Simulation summary

DFT (r2SCAN) predicts that tetragonal CuInSiS4 (I-4, tetragonal) has an electron Frohlich coupling of 0.585, an electron polaron binding of 19 meV, an electron polaron mass of 0.32 m_e, a hole Frohlich coupling of 1.35 and a hole polaron binding of 45 meV.
DFT (r2SCAN) gives antiperovskite Ca3BiN (Pm-3m) an electron Frohlich coupling of 0.619, an electron polaron binding of 23 meV, an electron polaron mass of 0.28 m_e, a hole Frohlich coupling of 0.575, a hole polaron binding of 22 meV and a hole polaron mass of 0.28 m_e.
DFT (r2SCAN) gives AgZnRhF6 (P-31c) an electron Frohlich coupling of 7.66, a hole Frohlich coupling of 7.08 and a mean longitudinal polar phonon of 34 meV.
DFT (r2SCAN) predicts that rhombohedral Ba3AgSbO6 (R-3c, rhombohedral) has an electron Frohlich coupling of 2.00, an electron polaron binding of 100 meV, an electron polaron mass of 0.58 m_e, a hole Frohlich coupling of 5.87 and a mean longitudinal polar phonon of 49 meV.